DFT results

Task: estimate the HSE06 result for Pr2Zr3O8Br2 (space group Pbcn) (remark: 4f levels left out).
Answer: calculated band gap 5.13 eV

Task: estimate the mTASK result for triclinic C14H14Cl2N2OHg (space group P-1).
Answer: calculated band gap 2.77 eV

Q: What does DD-RSH-CAM with spin-orbit coupling give for rhombohedral Al2Te2O9 (space group R-3c)?
A: The calculated band gap is 4.46 eV.

Q: What does HISS+SOC give for monoclinic RbKSb2F8 (space group C2)?
A: The calculated band gap is 6.26 eV.